{"compound": "Ba6MgPd2W3O18", "space_group": "I4/mmm", "method": "r²SCAN", "volume of the conventional unit cell [Å³]": 841.2, "number of formula units Z": 2}
{"compound": "hafnium germanate", "space_group": "P4/mmm", "method": "PET-OMat-S (machine-learned potential)", "unit-cell volume (Z = 1) [Å³]": 61.53}
{"compound": "Zn5S3Se2", "space_group": "R3m", "method": "Stillinger-Weber (force field)", "volume of the unit cell (hexagonal axes) [Å³]": 630.5, "number of formula units Z": 3}
{"compound": "AcPtBi", "space_group": "P63/mmc", "method": "r²SCAN", "unit cell volume (Z = 2) [Å³]": 172.2}
{"compound": "NaTa2N3", "space_group": "P-3m1", "method": "r²SCAN", "volume of the conventional unit cell [Å³]": 68.94, "number of atoms in the cell": 6, "volume per atom [Å³]": 11.49}
{"compound": "TaW2", "space_group": "Fd-3m", "method": "rMS-RPBEl", "unit cell volume (Z = 8) [Å³]": 412.1, "volume per atom [Å³]": 17.17}
{"compound": "C5H14ClN3", "space_group": "P21/c", "method": "rVV10", "volume of the conventional unit cell (92 atoms) [Å³]": 783.9, "volume per atom [Å³]": 8.520}
{"compound": "InAl3Te4", "space_group": "P63mc", "method": "HSE06+D3(BJ)", "unit cell volume [Å³]": 486.1, "number of formula units Z": 2}
{"compound": "LiTiPt2", "space_group": "P4/mmm", "method": "LDA", "cell volume V (4 atoms) [Å³]": 55.03, "volume per atom [Å³]": 13.76}
{"compound": "L12 ScRh3", "method": "PET-OMat (a learned potential that was trained on PBE), at its own relaxed structure and not DFT's", "unit-cell volume [Å³]": 60.52, "number of formula units Z": 1, "volume per atom [Å³]": 15.13}
{"compound": "HfTiMnRu", "space_group": "F-43m", "method": "GGA-PBEsol", "conventional cell volume [Å³]": 234.2, "number of formula units Z": 4}
{"compound": "Ba3ScSn2O9", "space_group": "P-3m1", "method": "MACE-MPA-0 (machine-learned potential)", "unit cell volume [Å³]": 222.5, "number of formula units Z": 1}